DFT results

defect chalcopyrite CdGa2Te4 [I-4] was studied in revPBE0, where its calculated minimum vertical band gap equals 2.596 eV.
Within PBE0, As4CdGe2Mg [I-4] is found to have a calculated minimum vertical band gap of 1.656 eV.
CdGa4Se7 [C2/c] was studied in TM, where its calculated minimum vertical band gap equals 0.366 eV.
Within TPSSh, In4P3Sb [Amm2] (-0.75% biaxial strain in the (100) plane) is found to have a calculated minimum vertical band gap of 0.354 eV.
Within AM05, Zn4STe3 [R3m] is found to have a calculated minimum vertical band gap of 0.500 eV.
Within PBEsol, beta-Ga2O3 (-0.8% uniaxial strain along [100]) is found to have a calculated minimum vertical band gap of 2.261 eV. In experiments on unstrained Ga2O3 (β, C2/m), the smallest direct gap is 4.9 eV (ARPES).
Within PBEsol, a (001)-oriented film of KMnO4 (about 11 Å thick, with S for the outermost O) is found to have a calculated minimum vertical band gap of 0.720 eV.
the (010) BaCaO2 surface [Pnma] (3.7 Å film) was studied in HSE06, where its calculated minimum vertical band gap equals 2.294 eV.
The (100) surface of Y2Sc2AlN5 [C2/m] (14.1 Å film) was studied in TASK, where its calculated minimum vertical band gap equals 0.696 eV.
An atomically thin sheet of GeSb2Te4 was studied in HSE06@PBE, where its calculated minimum vertical band gap equals 0.796 eV.
Within vdW-DF-cx, AlLuO8Ta2 [Imm2] (on the lattice of ScAlTa2O8) is found to have a calculated minimum vertical band gap of 2.845 eV.
Within HSEsol, a (10-11)-oriented film of Li2Na2PbSb2 (about 8 Å thick (on the ordered crystal's own axes), with In for the outermost Li) is found to have a calculated minimum vertical band gap of 1.100 eV.
CdCsLiSe2 [I-4m2] was studied in LDA, where its calculated minimum vertical band gap equals 1.446 eV.
CaCsH4Rb [Cmcm] was studied in AM05, where its calculated minimum vertical band gap equals 3.038 eV.
AuKO2 [C2/m] was studied in r2SCAN0, where its calculated minimum vertical band gap equals 4.568 eV.
ScInO3 [P2/m] was studied in DD-RSH-CAM, where its calculated minimum vertical band gap equals 4.942 eV.